Simulation summary

According to r2SCAN, the (111) facet of antifluorite Sr2Si (Sr-terminated, with Si beneath) has a mean in-plane tensile surface stress of 1.2 N/m.
According to r2SCAN, the (110) facet of Heusler InCu2La (InCu2La-terminated, with InCu2La beneath) has a mean in-plane tensile surface stress of 2.0 N/m.
At the r2SCAN+rVV10 level, the (001) facet of VF5 in Pnma, #62 (terminated by half a plane of F, with F beneath) shows a mean in-plane tensile surface stress of 0.0 N/m.
According to r2SCAN, the (001) facet of NiNb4P in P4/mcc, #124 (terminated by half a plane of NiP, with 4 Nb beneath) has a mean in-plane tensile surface stress of 2.0 N/m.